Calculated properties

formula	space group	functional	result
PdHfGeSi	Pmn2_1	DFT (PBEsol)	crystal density 9.434 g/cm3; nearest-neighbor distance averaged over all atoms 2.612 Å; lattice parameter along the a axis 3.634 Å; lattice constant b 5.721 Å; c-axis length 6.529 Å; average Hf-site bond length (10 nearest neighbors) 2.817 Å
Mg3RuPd2Sn3	P-62m	DFT (r2SCAN)	abs(CQ) for Ru 119 MHz; frequency of the uppermost Ru NQR line 35.7 MHz; main component Vzz of the EFG tensor at Pd 4.18 ×10²¹ V/m²; Pd quadrupolar asymmetry parameter ηQ 0.00; abs(CQ) for Pd 66.7 MHz; frequency of the uppermost Pd NQR line 20.0 MHz